Calculated properties

## Cu₂LaO₂ScTe₂ (P4mm, tetragonal)
DFT-PBEsol results
theoretical energy gap: 0.35 eV

## C8H4Cu3N7 (C2/c)
hybrid DFT (HSE06) results
theoretical energy gap: 3.07 eV